Q: What does r2SCAN+U give for MgCo2F6 (R3)?
A: The bulk-to-shear modulus ratio is 2.19, the longitudinal elastic wave velocity (v_l) is 5.39 km s⁻¹, the transverse acoustic velocity is 2.87 km s⁻¹, the mean sound velocity v_m is 3.21 km s⁻¹, the Debye temperature T_D is 415 K and the theoretical minimum κ_L is 1.2 W m⁻¹ K⁻¹.

Task: estimate the r2SCAN result for Sr2AuGa3Sn4 (#115) (remark: metallic, and in good metals electrons carry most of the heat).
Answer: bulk-to-shear modulus ratio 3.59, longitudinal elastic wave velocity (v_l) 3.25 km s⁻¹, transverse acoustic velocity 1.47 km s⁻¹, mean sound velocity v_m 1.65 km s⁻¹, Debye temperature T_D 166 K and theoretical minimum κ_L 0.39 W m⁻¹ K⁻¹

Task: estimate the r2SCAN result for Sc2ZrAl2 (#63) (remark: metallic, and in good metals electrons carry most of the heat).
Answer: bulk-to-shear modulus ratio 1.64, longitudinal elastic wave velocity (v_l) 6.32 km s⁻¹, transverse acoustic velocity 3.66 km s⁻¹, mean sound velocity v_m 4.07 km s⁻¹, Debye temperature T_D 444 K and theoretical minimum κ_L 1.0 W m⁻¹ K⁻¹

Q: What does r2SCAN give for K3LiSi4 (Pnma)?
A: The bulk-to-shear modulus ratio is 2.47, the longitudinal elastic wave velocity (v_l) is 4.21 km s⁻¹, the transverse acoustic velocity is 2.16 km s⁻¹, the mean sound velocity v_m is 2.42 km s⁻¹, the Debye temperature T_D is 236 K and the theoretical minimum κ_L is 0.51 W m⁻¹ K⁻¹.

Q: What does r2SCAN give for Zr13Fe2 (P-1) (remark: metallic, and in good metals electrons carry most of the heat)?
A: The bulk-to-shear modulus ratio is 2.59, the longitudinal elastic wave velocity (v_l) is 4.57 km s⁻¹, the transverse acoustic velocity is 2.31 km s⁻¹, the mean sound velocity v_m is 2.59 km s⁻¹, the Debye temperature T_D is 277 K and the theoretical minimum κ_L is 0.66 W m⁻¹ K⁻¹.

Q: What does r2SCAN give for MgPd8Sb2 (Immm) (remark: metallic, and in good metals electrons carry most of the heat)?
A: The bulk-to-shear modulus ratio is 3.12, the longitudinal elastic wave velocity (v_l) is 4.48 km s⁻¹, the transverse acoustic velocity is 2.12 km s⁻¹, the mean sound velocity v_m is 2.39 km s⁻¹, the Debye temperature T_D is 279 K and the theoretical minimum κ_L is 0.75 W m⁻¹ K⁻¹.

Q: What does r2SCAN give for Ba3SrMo4O16 (#1)?
A: The bulk-to-shear modulus ratio is 2.38, the longitudinal elastic wave velocity (v_l) is 4.58 km s⁻¹, the transverse acoustic velocity is 2.38 km s⁻¹, the mean sound velocity v_m is 2.66 km s⁻¹, the Debye temperature T_D is 313 K and the theoretical minimum κ_L is 0.81 W m⁻¹ K⁻¹.

Q: What does r2SCAN give for Sc3SbSe2 (#15) (remark: metallic, and in good metals electrons carry most of the heat)?
A: The bulk-to-shear modulus ratio is 1.73, the longitudinal elastic wave velocity (v_l) is 5.20 km s⁻¹, the transverse acoustic velocity is 2.97 km s⁻¹, the mean sound velocity v_m is 3.31 km s⁻¹, the Debye temperature T_D is 351 K and the theoretical minimum κ_L is 0.79 W m⁻¹ K⁻¹.

Q: What does r2SCAN give for La4FeZn (#15) (remark: metallic, and in good metals electrons carry most of the heat)?
A: The bulk-to-shear modulus ratio is 2.38, the longitudinal elastic wave velocity (v_l) is 2.74 km s⁻¹, the transverse acoustic velocity is 1.42 km s⁻¹, the mean sound velocity v_m is 1.59 km s⁻¹, the Debye temperature T_D is 153 K and the theoretical minimum κ_L is 0.32 W m⁻¹ K⁻¹.

Q: What does r2SCAN give for La2PdAl7 (#109) (remark: metallic, and in good metals electrons carry most of the heat)?
A: The bulk-to-shear modulus ratio is 1.65, the longitudinal elastic wave velocity (v_l) is 5.67 km s⁻¹, the transverse acoustic velocity is 3.28 km s⁻¹, the mean sound velocity v_m is 3.64 km s⁻¹, the Debye temperature T_D is 395 K and the theoretical minimum κ_L is 0.90 W m⁻¹ K⁻¹.

Q: What does r2SCAN give for Y3Ni8In (#160) (remark: metallic, and in good metals electrons carry most of the heat)?
A: The bulk-to-shear modulus ratio is 2.61, the longitudinal elastic wave velocity (v_l) is 5.03 km s⁻¹, the transverse acoustic velocity is 2.53 km s⁻¹, the mean sound velocity v_m is 2.84 km s⁻¹, the Debye temperature T_D is 345 K and the theoretical minimum κ_L is 0.94 W m⁻¹ K⁻¹.

Q: What does r2SCAN give for Mg3Au4Ga (#123) (remark: metallic, and in good metals electrons carry most of the heat)?
A: The bulk-to-shear modulus ratio is 3.69, the longitudinal elastic wave velocity (v_l) is 3.44 km s⁻¹, the transverse acoustic velocity is 1.53 km s⁻¹, the mean sound velocity v_m is 1.73 km s⁻¹, the Debye temperature T_D is 199 K and the theoretical minimum κ_L is 0.54 W m⁻¹ K⁻¹.

Task: estimate the r2SCAN result for Zr3NiIr2Ga2Al (#38) (remark: metallic, and in good metals electrons carry most of the heat).
Answer: bulk-to-shear modulus ratio 2.52, longitudinal elastic wave velocity (v_l) 5.14 km s⁻¹, transverse acoustic velocity 2.62 km s⁻¹, mean sound velocity v_m 2.94 km s⁻¹, Debye temperature T_D 342 K and theoretical minimum κ_L 0.88 W m⁻¹ K⁻¹

Task: estimate the r2SCAN result for Zr5Pb3S (#193) (remark: metallic, and in good metals electrons carry most of the heat).
Answer: bulk-to-shear modulus ratio 1.77, longitudinal elastic wave velocity (v_l) 4.61 km s⁻¹, transverse acoustic velocity 2.62 km s⁻¹, mean sound velocity v_m 2.91 km s⁻¹, Debye temperature T_D 310 K and theoretical minimum κ_L 0.70 W m⁻¹ K⁻¹

Task: estimate the r2SCAN result for Ca4Rh (I41/amd) (remark: metallic, and in good metals electrons carry most of the heat).
Answer: bulk-to-shear modulus ratio 1.68, longitudinal elastic wave velocity (v_l) 4.32 km s⁻¹, transverse acoustic velocity 2.49 km s⁻¹, mean sound velocity v_m 2.76 km s⁻¹, Debye temperature T_D 254 K and theoretical minimum κ_L 0.49 W m⁻¹ K⁻¹

Q: What does r2SCAN+U give for V3O5F (#6)?
A: The bulk-to-shear modulus ratio is 2.14, the longitudinal elastic wave velocity (v_l) is 8.50 km s⁻¹, the transverse acoustic velocity is 4.56 km s⁻¹, the mean sound velocity v_m is 5.09 km s⁻¹, the Debye temperature T_D is 699 K and the theoretical minimum κ_L is 2.1 W m⁻¹ K⁻¹.